[DFT-r2SCAN] CaCoRuC2 in I-4m2, no. 119: avg. Bader vol. (Ca) = 13.3 Å^3, avg. Bader vol. (Co) = 10.5 Å^3, avg. Bader vol. (Ru) = 14.2 Å^3, avg. Bader vol. (C) = 13.1 Å^3
[DFT-r2SCAN] La2Rh3AgSn4 in P-4m2, no. 115: avg. Bader vol. (La) = 23.2 Å^3, avg. Bader vol. (Rh) = 23.2 Å^3, avg. Bader vol. (Ag) = 21.0 Å^3, avg. Bader vol. (Sn) = 22.0 Å^3
[DFT-r2SCAN] TiRuRhSn in F-43m, no. 216: avg. Bader vol. (Ti) = 9.6 Å^3, avg. Bader vol. (Ru) = 18.6 Å^3, avg. Bader vol. (Rh) = 18.1 Å^3, avg. Bader vol. (Sn) = 15.9 Å^3
[DFT-r2SCAN] MgPd2In in Cmcm, no. 63: avg. Bader vol. (Mg) = 5.6 Å^3, avg. Bader vol. (Pd) = 21.9 Å^3, avg. Bader vol. (In) = 17.0 Å^3